tetragonal WNiSiO₆ (space group I4₁/amd, tetragonal) / r²SCAN+U / cell volume (Z = 8) 787.0 Å³
orthorhombic MoW₃S₈ (space group Imm2, orthorhombic) / PBE+D3(BJ) / unit-cell volume 417.1 Å³ / number of formula units Z 2
tetragonal SnHfPb₂O₆ (space group P4mm, tetragonal) / MACE-MPA-0 (machine-learned potential) / unit-cell volume (10 atoms) 144.0 Å³ / volume per atom 14.40 Å³
hexagonal ZnAuCo₂Ba₄ (space group P6̄m2, hexagonal) / SevenNet-0 (machine-learned potential) / unit-cell volume 314.8 Å³ / number of atoms in the cell 8